Rb4ZnSbCl3 (space group P6_3/mmc, no. 194) / HSE06 / unit cell volume (18 atoms) 642.2 Å³ / volume per atom 35.68 Å³
silver cadmium tin telluride (Ag2CdSnTe4) (space group I-42m, no. 121) / PET-OMat-S (machine-learned potential) / unit cell volume (Z = 2) 558.9 Å³ / volume per atom 34.93 Å³
cesium indium cadmium bromide (CsInCdBr6) (space group P312, no. 149) / LDA / unit cell volume 323.8 Å³ / number of formula units Z 1 / volume per atom 35.98 Å³
niobium tungsten titanium selenide (NbW2TiSe8) (space group P3m1, no. 156) / PBE+D3(BJ) / unit cell volume (12 atoms) 245.7 Å³
lutetium indium vanadium oxide (LuInV2O8) (space group I-4m2, no. 119) / PBEsol / unit cell volume 298.1 Å³ / number of atoms in the cell 24
intermetallic IrRh2 (space group P-3m1, no. 164) / LDA / unit cell volume 40.51 Å³ / number of formula units Z 1 / volume per atom 13.50 Å³
rock-salt CsCl (space group Fm-3m) / PBE+D3 / unit cell volume (8 atoms) 349.8 Å³ / volume per atom 43.72 Å³
Ti3GaAl2 (space group Cmmm) / HSE06 / unit cell volume (Z = 2) 189.9 Å³
rubidium lithium osmium oxide (RbLi6OsO6) (space group R-3m, no. 166) / r²SCAN / unit cell volume (hexagonal axes) 418.3 Å³ / number of formula units Z 3
Tl3CeU2Te6 (space group C2/m) / r²SCAN+rVV10 / unit cell volume 866.6 Å³ / number of atoms in the cell 24
rock-salt InP / MACE-MPA-0 (machine-learned potential) / unit cell volume (8 atoms) 168.8 Å³
InGeSe (space group R-3m, no. 166) / HSE06+D3 / unit cell volume (hexagonal axes, Z = 6) 468.7 Å³